Calculated properties

formula	symmetry	case	theory	remark	formation energy with Fermi level in mid gap [eV]
As2Se3 (arsenic triselenide)	Pnma	Al at the As position, growth environment most conducive to this defect, lattice site 4c (0.37, 0.25, 0.96)	r²SCAN+rVV10 with HSE06 band edges	further charges may be stable; The perfect crystal gains by a distortion that a defect or a carrier set off in another calculation, so it is probably unstable at 0 K, and these numbers are for the undistorted form	0.48